Computed values

r2SCAN meta-GGA predicts that Ca2 Cu1 Si2 (C2/m) (remark: metallic, and in good metals electrons carry most of the heat) has a bulk modulus divided by modulus of rigidity of 1.34, a longitudinal sound velocity of 6.15 km/s, a transverse elastic wave velocity v$_{t}$ of 3.76 km/s, an average acoustic velocity of 4.15 km/s, a Debye temperature (Θ$_{D}$) of 453 K and a minimal lattice thermal conductivity (k$_{min}$) of 1.0 W/m·K.
r2SCAN meta-GGA gives Y3AgGa3 (C2/m) (remark: metallic, and in good metals electrons carry most of the heat) a bulk modulus divided by modulus of rigidity of 1.65, a longitudinal sound velocity of 4.76 km/s, a transverse elastic wave velocity v$_{t}$ of 2.75 km/s, an average acoustic velocity of 3.06 km/s, a Debye temperature (Θ$_{D}$) of 322 K and a minimal lattice thermal conductivity (k$_{min}$) of 0.71 W/m·K.